Computed values

With HSE06, we obtain for Ga₄Ni₆Mg₉O₂₁ (space group P1̄) (remark: the magnetic order is undecided) a maximum atomic magnetic moment μ_max of 1.68 μB, a saturation magnetic polarisation J_s of 0.12 T and an energy of the lowest non-ferromagnetic order relative to the ferromagnetic state of -21 meV per magnetic atom. With r2SCAN+U, we obtain for ZrCu₂₈La₃O₄₈ (space group Fmm2) (remark: the magnetic order is undecided) a maximum atomic magnetic moment μ_max of 0.86 μB, a saturation magnetic polarisation J_s of 0.01 T and a magnitude of the spin polarization at the Fermi level of 41 %. Calculations on CaMn2As2 (space group P-3m1) with r2SCAN yield a maximum atomic magnetic moment μ_max of 4.05 μB, a saturation magnetic polarisation J_s of 0.00 T and an energy of the lowest non-ferromagnetic order relative to the ferromagnetic state of -328.9 meV per magnetic atom. Calculations on Ta₃Fe₅O₁₅ (space group C2/c) with r2SCAN yield a maximum atomic magnetic moment μ_max of 3.59 μB, a saturation magnetic polarisation J_s of 0.00 T and an energy of the lowest non-ferromagnetic order relative to the ferromagnetic state of -337 meV per magnetic atom. Calculations on TiPdO₂ (space group Cmcm) with r2SCAN+U (remark: the magnetic order is undecided) yield a maximum atomic magnetic moment μ_max of 0.37 μB, a saturation magnetic polarisation J_s of 0.08 T, a magnitude of the spin polarization at the Fermi level of 40 % and an energy of the lowest non-ferromagnetic order relative to the ferromagnetic state of 0.0 meV per magnetic atom. Calculations on Fe₃Nb₅ (space group R3̄m) with r2SCAN yield a maximum atomic magnetic moment μ_max of 2.48 μB, a saturation magnetic polarisation J_s of 0.00 T, a magnitude of the spin polarization at the Fermi level of 0.00 % and an energy of the lowest non-ferromagnetic order relative to the ferromagnetic state of -49.2 meV per magnetic atom. Calculations on Cr₃O₈ (space group Cmmm) with r2SCAN (remark: the magnetic order is undecided) yield a maximum atomic magnetic moment μ_max of 0.14 μB, a saturation magnetic polarisation J_s of 0.02 T, a magnitude of the spin polarization at the Fermi level of 3 % and an energy of the lowest non-ferromagnetic order relative to the ferromagnetic state of 2 meV per magnetic atom. With r2SCAN+U, we obtain for Mg3Ni2Mn3O8 (space group R-3m) a maximum atomic magnetic moment μ_max of 4.25 μB, a saturation magnetic polarisation J_s of 0.37 T and an energy of the lowest non-ferromagnetic order relative to the ferromagnetic state of -55 meV per magnetic atom. With r2SCAN, we obtain for In₂Ti (space group I4₁/amd) (remark: the magnetic order is undecided) a maximum atomic magnetic moment μ_max of 0.54 μB, a saturation magnetic polarisation J_s of 0.00 T, a magnitude of the spin polarization at the Fermi level of 0.00 % and an energy of the lowest non-ferromagnetic order relative to the ferromagnetic state of -3 meV per magnetic atom. With r2SCAN, we obtain for Ni2PtGa (space group I-4m2) (remark: the magnetic order is undecided) a maximum atomic magnetic moment μ_max of 0.62 μB, a saturation magnetic polarisation J_s of 0.23 T, a magnitude of the spin polarization at the Fermi level of 75 % and an energy of the lowest non-ferromagnetic order relative to the ferromagnetic state of 2 meV per magnetic atom. With r2SCAN, we obtain for NaSr₂O₆ (space group P4₂/mnm) (remark: the magnetic order is undecided) a maximum atomic magnetic moment μ_max of 0.26 μB, a saturation magnetic polarisation J_s of 0.09 T, a magnitude of the spin polarization at the Fermi level of 99 % and an energy of the lowest non-ferromagnetic order relative to the ferromagnetic state of 0.0 meV per magnetic atom. Calculations on Cs5Na4Te4 (space group I4/mmm) with r2SCAN+rVV10 yield a maximum atomic magnetic moment μ_max of 0.09 μB, a saturation magnetic polarisation J_s of 0.02 T and a magnitude of the spin polarization at the Fermi level of 44 %. Calculations on MoFeMg₂N₄ (space group Pc) with r2SCAN yield a maximum atomic magnetic moment μ_max of 3.10 μB, a saturation magnetic polarisation J_s of 0.00 T and an energy of the lowest non-ferromagnetic order relative to the ferromagnetic state of -24 meV per magnetic atom. With r2SCAN, we obtain for NbBaN₂ (space group P4/nmm) a maximum atomic magnetic moment μ_max of 0.08 μB, a saturation magnetic polarisation J_s of 0.00 T, a magnitude of the spin polarization at the Fermi level of 0.00 % and an energy of the lowest non-ferromagnetic order relative to the ferromagnetic state of -10 meV per magnetic atom. With HSE06, we obtain for CrP₂O₆ (space group C2/c) a maximum atomic magnetic moment μ_max of 3.18 μB, a saturation magnetic polarisation J_s of 0.00 T and an energy of the lowest non-ferromagnetic order relative to the ferromagnetic state of -14 meV per magnetic atom. With r2SCAN, we obtain for NiCoLaAs₂ (space group I4̄m2) a maximum atomic magnetic moment μ_max of 1.42 μB, a saturation magnetic polarisation J_s of 0.00 T, a magnitude of the spin polarization at the Fermi level of 0.00 % and an energy of the lowest non-ferromagnetic order relative to the ferromagnetic state of -7 meV per magnetic atom.